Simulation summary

| Crystal | Symmetry | Method | Result |
|---|---|---|---|
| C₆H₈ClCuN₂ | No. 15 | r2SCAN+rVV10 | C11 20.0 GPa; C12 12.6 GPa; C13 12.5 GPa; C22 19.8 GPa; C23 10.9 GPa; C33 71.9 GPa |
| Ti₆CO₂N₃ | No. 12 | r2SCAN | C44 187 GPa; C55 178 GPa; C66 152 GPa; C15 -21.8 GPa; C25 22.0 GPa; C35 0.1 GPa |
| MgIrPtB | No. 38 | r2SCAN | C11 485 GPa; C12 80.4 GPa; C13 102 GPa; C22 414 GPa; C23 125 GPa; C33 283 GPa |
| K6CuSi2O8 | P-1 | r2SCAN | C11 57.4 GPa; C12 29.0 GPa; C13 24.9 GPa; C22 74.9 GPa; C23 34.9 GPa; C33 82.4 GPa |
| Ta₄NiGe | No. 97 | r2SCAN | C11 369 GPa; C12 170 GPa; C13 137 GPa; C33 413 GPa; C44 125 GPa; C66 135 GPa |
| CaAgO2 | C2/m | r2SCAN | C44 39.9 GPa; C55 51.9 GPa; C66 47.0 GPa; C15 -0.1 GPa; C25 10.1 GPa; C35 1.9 GPa |
| Sr₄PdZn | No. 15 | r2SCAN | C11 40.3 GPa; C12 9.9 GPa; C13 15.8 GPa; C22 33.8 GPa; C23 11.4 GPa; C33 41.1 GPa |
| KEu₂I₅ | No. 14 | r2SCAN+rVV10 | C46 0.2 GPa |
| CoMn₂O₆ | No. 12 | r2SCAN+U+rVV10 | C46 53.9 GPa |
| Sr₈Pd₂Pt | No. 12 | r2SCAN | C11 38.9 GPa; C12 19.9 GPa; C13 15.2 GPa; C22 34.2 GPa; C23 15.4 GPa; C33 34.9 GPa |
| Mg₃NiO₄ | No. 65 | r2SCAN+U | C44 139 GPa; C55 114 GPa; C66 138 GPa |
| Sr6Bi2AsP | P21/c | r2SCAN+rVV10 | C44 20.1 GPa; C55 14.9 GPa; C66 21.0 GPa; C15 -0.2 GPa; C25 -0.5 GPa; C35 0.8 GPa |